{"formula": "RuIr", "sg": "P6̄m2", "xc": "r2SCAN meta-GGA", "reflectivity (450 nm) [%]": 70, "reflectivity (550 nm) [%]": 70, "reflectivity (633 nm) [%]": 66, "reflectivity (650 nm) [%]": 66}
{"formula": "Ta5Ru6In", "sg": "P2/m", "xc": "r2SCAN meta-GGA", "reflectivity (450 nm) [%]": 55, "reflectivity (550 nm) [%]": 54, "reflectivity (633 nm) [%]": 52, "reflectivity (650 nm) [%]": 52}
{"formula": "CaYbAgSi₃", "sg": "Fmmm", "xc": "r2SCAN meta-GGA", "reflectivity (450 nm) [%]": 46, "reflectivity (550 nm) [%]": 42, "reflectivity (633 nm) [%]": 40, "reflectivity (650 nm) [%]": 40}